DFT results

[DFT (PBE)] AlAg (space group P-3m1, no. 164): unit cell volume = 68.69 Å³, number of formula units Z = 2, volume per atom = 17.17 Å³
[PBE+D3] Ir2Gd (space group Fd-3m, no. 227): unit cell volume = 427.2 Å³, number of formula units Z = 8
[SevenNet-0 (machine-learned potential)] ordered Sn0.5Si0.25Ge0.25O2 (space group Immm, no. 71): unit cell volume (24 atoms) = 256.5 Å³
[DFT (r2SCAN)] Al2ZnMo (space group I4/mmm, no. 139): unit cell volume = 117.0 Å³, number of formula units Z = 2
[DFT (PBEsol)] Nb2Mn2FeAl (space group Cmcm): unit cell volume = 320.0 Å³, number of formula units Z = 4
[DFT (r2SCAN)] Ni2MgP (space group Pnma, no. 62): unit cell volume (Z = 4) = 200.8 Å³
[DFT (r2SCAN)] antiperovskite CuMn3N: unit cell volume = 60.95 Å³, number of atoms in the cell = 5, volume per atom = 12.19 Å³
[DFT-LDA] TaWCo6 (space group P-6m2): unit cell volume = 88.47 Å³, number of atoms in the cell = 8
[DFT (r2SCAN)] ordered Ta0.5Nb0.5N (space group P3m1, no. 156): unit cell volume = 129.0 Å³, number of atoms in the cell = 12, volume per atom = 10.75 Å³
[DFT (r2SCAN)] CrLiKO4 (space group P6_3, no. 173): unit cell volume = 216.0 Å³, number of formula units Z = 2
[r2SCANh] sillenite Bi12GeO20: unit cell volume = 1051 Å³, number of atoms in the cell = 66
[DFT (r2SCAN)] WNiPt (space group Imm2): unit cell volume (6 atoms) = 82.44 Å³, volume per atom = 13.74 Å³
[r2SCAN+rVV10] Hf8SiC3 (space group R-3m): unit cell volume (hexagonal axes, 36 atoms) = 637.3 Å³, volume per atom = 17.70 Å³
[rVV10] Ni3In (space group Pm-3m): unit cell volume (Z = 1) = 53.31 Å³
[r2SCAN+rVV10] PuPa3Rb4Se8 (space group R-3m, no. 166): unit cell volume (hexagonal axes, 48 atoms) = 1486 Å³
[hybrid DFT (HSE06)] In5Lu3 (space group Cmmm, no. 65): unit cell volume (16 atoms) = 395.6 Å³, volume per atom = 24.73 Å³
[DFT (r2SCAN)] CuMg7O8 (space group P4/mmm, no. 123): unit cell volume (16 atoms) = 148.6 Å³, volume per atom = 9.290 Å³
[PET-OMat-S (machine-learned potential)] VInO4 (space group Pnc2, no. 30): unit cell volume = 142.6 Å³, number of atoms in the cell = 12, volume per atom = 11.88 Å³
[DFT (r2SCAN)] CaCeO2Te (space group I4mm): unit cell volume (10 atoms) = 199.5 Å³, volume per atom = 19.95 Å³
[DFT (r2SCAN)] NbLi2O3 (space group Immm, no. 71): unit cell volume (12 atoms) = 109.7 Å³
[MACE-MPA-0 (machine-learned potential)] CdK2Ge (space group Cmcm, no. 63): unit cell volume (Z = 4) = 545.1 Å³
[DFT (r2SCAN)] Pd7Mn3 (space group C2/m, no. 12): unit cell volume = 297.2 Å³, number of formula units Z = 2
[DFT (r2SCAN)] Ru4Cu4V (space group I4/mmm, no. 139): unit cell volume = 226.4 Å³, number of atoms in the cell = 18, volume per atom = 12.58 Å³
[r2SCAN+U] MoFeMn2O6 (space group R3, no. 146): unit cell volume (hexagonal axes, 30 atoms) = 332.4 Å³
[MACE-MPA-0 (machine-learned potential)] TiW2 (space group Fmmm): unit cell volume (12 atoms) = 193.2 Å³
[HSE03+SOC] AlGa2Ti (space group I-4m2, no. 119): unit cell volume (Z = 2) = 124.6 Å³
[r2SCAN+rVV10] Sn16Zn7Cd8AuSb32 (space group P-4, no. 81): unit cell volume = 2095 Å³, number of atoms in the cell = 64
[DFT (PBEsol)] GeSi3O8 (space group P3): unit cell volume = 195.9 Å³, number of formula units Z = 1
[MACE-MPA-0 (machine-learned potential)] SnHf2O6 (space group P-3m1, no. 164): unit cell volume (9 atoms) = 98.78 Å³
[r2SCAN0] PdCs2Se8 (space group I4_1/acd, no. 142): unit cell volume (88 atoms) = 3019 Å³
[DFT (PBEsol)] Al3P2N (space group P3m1, no. 156): unit cell volume (Z = 1) = 101.0 Å³
[DFT-LDA] IrAl5 (space group Pmmm): unit cell volume = 87.80 Å³, number of atoms in the cell = 6